First-principles data

Nb2Ge (Cmce) / r²SCAN / E_form -0.4 eV atom⁻¹
V4Ni5 (I4/mmm) / r²SCAN / real part of the relative permittivity at 633 nm 2.3 / imaginary relative permittivity (2nk) at 633 nm 40
Lu2Mo3O12 (Pbcn), Mg on Lu's site / HSE / (1+/1−) charge transition level above the VBM 1.16 eV / (1+/1−) charge transition level below the CBM 4.33 eV
AuBrF2 (C2/m) / r2SCAN+rVV10 shifted to the HSE06 gap / calculated blueshift of the absorption onset from the bandgap 0.18 eV / direct absorption onset at α = 10 μm⁻¹ 3.37 eV / absorption coefficient at 589 nm from direct transitions 0.00 per μm / ideal solar conversion efficiency of a 0.5 micron thick PV cell without phonon-assisted absorption 6.4 %
BaZnSnS4 (Fdd2) / r2SCAN+rVV10 and r2SCAN / C11 73.1 GPa / C12 25.6 GPa / C13 22.3 GPa / C22 49.6 GPa / C23 27.6 GPa / C33 78.4 GPa
SiGeS4 (I-4) / HSE12s / calculated E_g 3.8 eV
TaC (Fm-3m), B migration by the interstitial mechanism, rock-salt / r²SCAN / migration energy (E_m) for three-dimensional transport 1.30 eV
NbCo2Pt (Fm-3m) / LAK / density of states within about 0.2 eV of the Fermi energy 0.679 states/eV per atom / mean magnitude of the group velocity on the Fermi surface 3.944 10⁵ m/s / spin polarization near the Fermi level -3.02 % / maximum local spin moment 2.040 Bohr magnetons
Co2AgAl (P3m1), +2% uniaxial strain parallel to [1-100] / GGA-PBEsol / frequency of the lowest Γ-point optical mode (negative values denote imaginary frequencies) 71.28 cm-1
AcNbO4 (I41/a) / HSE / calculated E_g 6.0 eV
VFeCoGa (F-43m) / DFT-LDA / magnetization M 0.2 μ_B/atom
C11H8Cl2N2OZn (C2/c), CB electrons / r2SCAN+SOC (remark: The electrons are so heavy that they may hop rather than move in bands, which the calculation assumes) / Seebeck coefficient S at T = 900 K and doping concentration 1e+18 cm⁻³ -742 μV K⁻¹ / Seebeck coefficient S at T = 900 K and doping concentration 1e+19 cm⁻³ -544 μV K⁻¹ / Seebeck coefficient S at T = 900 K and doping concentration 1e+20 cm⁻³ -345 μV K⁻¹ / Seebeck coefficient S at T = 900 K and doping concentration 1e+21 cm⁻³ -141 μV K⁻¹
BiGaTe (Cm), bismuth-site vacancy, Wyck. 2a, frac. coords. 0 0 0, most defect-favoring growth limit / r2SCAN+rVV10 with HSE06 band edges / formation energy with the Fermi level at midgap 1.24 eV
NbWTi2Si4 (Pmm2) / GGA-PBEsol / cell volume per atom 15 Å³/atom
Ba2Ag2NiO2Se2 (I4/mmm), sulfur at the selenium position, site fraction 1/8 / r²SCAN (remark: doubtful: the cells may be in different spin or electronic states, so their differences needn't come from the stated change) / substitution energy -0.2 eV
andalusite (Al2SiO5), titanium at the aluminum position, Wyck. 4e, frac. coords 0 0 0.24, defect's lowest-energy growth limit / r2SCAN with HSE06 band edges / formation energy with the Fermi level at midgap 0.21 eV
Ca3Ag4Au3 (I4/mmm) / r²SCAN / ρ_calc 8.06 g/cc / E_hull (compound itself excluded from the hull) 146 meV atom⁻¹ / E_coh per atom 3.18 eV atom⁻¹ / DOS at E_F 0.35 per eV per atom
Ta2RhPt6 (C2/m) / r²SCAN / optical absorption per unit volume of a small spherical particle in water between 400 and 700 nm 9.3 μm²/μm³ / optical absorption per unit volume of a small spherical particle in water between 700 and 1350 nm 3.1 μm²/μm³
CsAgFe2Br8 (P-3) / r2SCAN+U+rVV10 / m_e* (DOS) 13 m0 / effective conduction band density of states (300 K) 1.1e+21 cm⁻³ / energy offset of the next same-spin conduction band 0.00 eV / hole mass 6.5 m0 / density-of-states mass m_d* for holes 7.2 m0 / hole effective density of states (Nv) at 300 K 4.8e+20 cm⁻³
MgGaAlTe2Se2 (C2), at 300 K / r2SCAN+rVV10 / cubic anharmonic force as a percentage of the harmonic force at classical thermal displacements 18 / percentage contribution of four-phonon processes to the scattering of heat-carrying phonons 8 / 100 × κ_C/(κ_P + κ_C) 1
α-cadmium diphosphide, (001) plane strained biaxially by -1.2% / r²SCAN / frequency of the lowest Γ-point optical mode (negative values denote imaginary frequencies) 57.29 cm-1
beta-Si3N4 (P63/m), C on N's site next to Si on N's site / r²SCAN (remark: the host may rearrange around C_N–Si_N(+2)) / metastable (3+/2+) charge transition level above the VBM -0.46 eV / metastable (2+/1+) charge transition level above the VBM 0.16 eV
Fe11Ti5O24 (P1) / r2SCAN+U with the gap of HSE06, with independent particles / k (film, λ = 365 nm) 0.48 / 365 nm refractive index (RI) of the film 2.79
KBaP (F-43m) / SCAN / cell volume per atom 37 Å³/atom
antiperovskite Ce3InC / r²SCAN / reflectance at a wavelength of 450 nm 41 % / reflectance at a wavelength of 550 nm 49 % / reflectance at a wavelength of 633 nm 51 % / reflectance at a wavelength of 650 nm 52 %
Sr2RhSbO6 (P21/c), Rh on Sb's site / r2SCAN with HSE06 band edges (remark: further charges may be stable) / (1−/2−) charge transition level above the VBM 1.80 eV / (1−/2−) charge transition level below the CBM 0.23 eV
Fe9F31 (R3) / r2SCAN+U / maximum local magnetic moment 4.09 Bohr magnetons / μ_0M 0.11 T / energy of the lowest non-ferromagnetic order relative to the ferromagnetic state -146 meV per magnetic atom
CdCr4Se8 (F-43m) / r²SCAN / shear elastic modulus 20 GPa / Young's modulus 53 GPa
Ca2Al(SO4)2ClF2·4H2O (I4/m) / r²SCAN / m_e* in the ab plane 0.53 m0 / electron effective mass along c 0.51 m0
C14H8Cd3N10S6 (P-1) / r2SCAN+rVV10 / distance between the nearest carbon and hydrogen atoms 1.08 Å / distance between the nearest carbon and nitrogen atoms 1.17 Å / distance between the nearest carbon and sulfur atoms 1.63 Å / distance between the nearest cadmium and nitrogen atoms 2.24 Å
LaMgGeH (P4/nmm) / r²SCAN / E_form -0.8 eV atom⁻¹
Sc8InS4 (I4/m) / r²SCAN / a-axis resistivity at 300 K 87 micro-ohm cm / resistivity ρ_c at T = 300 K 31 micro-ohm cm